First-principles data

compound & symmetry & system & theory & result \\
\hline
cubic Zr4Pt2N & Fd-3m & - & r2SCAN+rVV10 & magnetic moment per atom 0.00 μB per atom \\
orthorhombic MgGeN2 & Pna21 & interstitial Ge, in the growth that favours it most & r2SCAN with HSE06 band edges & defect formation energy at mid-gap 6.29 eV \\
orthorhombic SbP5O14 & Pnma & O self-interstitial (O_i) & DD-RSH-CAM & (2-/2+) defect level above the top of the valence band 2.62 eV; (2-/2+) defect level below the bottom of the conduction band 5.68 eV \\
YCoSi & P4/nmm & (100) surface, 9.8 Å film & HSE06 & average DOS within approximately ±0.2 eV of the Fermi level 0.269 states/eV per atom \\